Task: estimate the r2SCAN result for Fe3Ni (Cmmm).
Answer: energy above hull 38 meV/atom, cohesive energy 4.69 eV/atom, states at Fermi level 0.71 per eV per atom, unenhanced Sommerfeld coefficient 6.72 mJ/(mol K²) and density 8.18 g/cm³

Q: What does r2SCAN give for Cr2WNb (Fm-3m)?
A: The energy above hull is 166 meV/atom, the cohesive energy is 5.21 eV/atom, the states at Fermi level is 0.54 per eV per atom, the unenhanced Sommerfeld coefficient is 5.12 mJ/(mol K²), the density is 11.16 g/cm³ and the formation energy with spin-orbit coupling is 0.141 eV/atom.

Task: estimate the r2SCAN result for Ni6Sc12P (Im-3).
Answer: energy above hull 70 meV/atom, cohesive energy 4.62 eV/atom, states at Fermi level 0.87 per eV per atom, unenhanced Sommerfeld coefficient 39.1 mJ/(mol K²) and density 4.33 g/cm³

Q: What does r2SCAN give for ScY15La4 (P4/mmm)?
A: The energy above hull is 36 meV/atom, the cohesive energy is 4.04 eV/atom, the states at Fermi level is 0.74 per eV per atom, the unenhanced Sommerfeld coefficient is 35.0 mJ/(mol K²) and the density is 4.71 g/cm³.

Q: What does r2SCAN+rVV10 give for NiZr2Se6 (C2/m)?
A: The energy above hull is 144 meV/atom, the cohesive energy is 4.70 eV/atom, the states at Fermi level is 0.43 per eV per atom, the unenhanced Sommerfeld coefficient is 9.09 mJ/(mol K²) and the density is 5.67 g/cm³.

Task: estimate the r2SCAN result for Ni6Ca2As5 (I4/mmm).
Answer: energy above hull 30 meV/atom, cohesive energy 4.17 eV/atom, states at Fermi level 0.61 per eV per atom, unenhanced Sommerfeld coefficient 18.8 mJ/(mol K²) and density 6.62 g/cm³

Q: What does r2SCAN give for NiSbSe (P213)?
A: The energy above hull is 0.0 meV/atom, the cohesive energy is 3.55 eV/atom, the states at Fermi level is 0.46 per eV per atom, the unenhanced Sommerfeld coefficient is 3.24 mJ/(mol K²), the density is 7.59 g/cm³ and the formation energy with spin-orbit coupling is -0.307 eV/atom.

Q: What does r2SCAN+rVV10 give for Co3RhTe8 (C2/m)?
A: The energy above hull is 29 meV/atom, the cohesive energy is 3.64 eV/atom, the states at Fermi level is 0.44 per eV per atom, the unenhanced Sommerfeld coefficient is 12.6 mJ/(mol K²), the density is 7.86 g/cm³ and the formation energy with spin-orbit coupling is -0.237 eV/atom.

Q: What does r2SCAN give for Al9Cu2Y (I41/amd)?
A: The energy above hull is 87 meV/atom, the cohesive energy is 3.86 eV/atom, the states at Fermi level is 0.46 per eV per atom, the unenhanced Sommerfeld coefficient is 12.8 mJ/(mol K²) and the density is 3.88 g/cm³.

Task: estimate the r2SCAN result for IrRhCo4 (Immm).
Answer: energy above hull 40 meV/atom, cohesive energy 5.22 eV/atom, states at Fermi level 0.52 per eV per atom, unenhanced Sommerfeld coefficient 7.32 mJ/(mol K²), density 12.09 g/cm³ and formation energy with spin-orbit coupling 0.027 eV/atom

Q: What does r2SCAN+rVV10 give for zinc-blende GaBi (F-43m)?
A: The energy above hull is 5 meV/atom, the cohesive energy is 2.78 eV/atom, the states at Fermi level is 0.05 per eV per atom, the unenhanced Sommerfeld coefficient is 0.24 mJ/(mol K²), the density is 7.34 g/cm³ and the formation energy with spin-orbit coupling is 0.027 eV/atom.

Task: estimate the r2SCAN result for SnZnAg2 (P4/mmm).
Answer: energy above hull 122 meV/atom, cohesive energy 2.52 eV/atom, states at Fermi level 0.32 per eV per atom, unenhanced Sommerfeld coefficient 2.96 mJ/(mol K²), density 8.79 g/cm³ and formation energy with spin-orbit coupling 0.096 eV/atom

Q: What does r2SCAN give for In9Ni4Sc11 (Cmmm)?
A: The energy above hull is 2 meV/atom, the cohesive energy is 4.11 eV/atom, the states at Fermi level is 0.47 per eV per atom, the unenhanced Sommerfeld coefficient is 26.9 mJ/(mol K²) and the density is 6.10 g/cm³.

Task: estimate the r2SCAN result for ScFeCoB2 (I-4m2).
Answer: energy above hull 138 meV/atom, cohesive energy 5.65 eV/atom, states at Fermi level 0.38 per eV per atom, unenhanced Sommerfeld coefficient 4.50 mJ/(mol K²) and density 5.86 g/cm³

Q: What does r2SCAN give for Ni6Ca3SiB2 (R-3m)?
A: The energy above hull is 2 meV/atom, the cohesive energy is 4.68 eV/atom, the states at Fermi level is 0.39 per eV per atom, the unenhanced Sommerfeld coefficient is 11.0 mJ/(mol K²) and the density is 5.41 g/cm³.

Q: What does r2SCAN give for Al2Mg2Y (I4/mmm)?
A: The energy above hull is 131 meV/atom, the cohesive energy is 3.16 eV/atom, the states at Fermi level is 0.32 per eV per atom, the unenhanced Sommerfeld coefficient is 3.75 mJ/(mol K²) and the density is 2.83 g/cm³.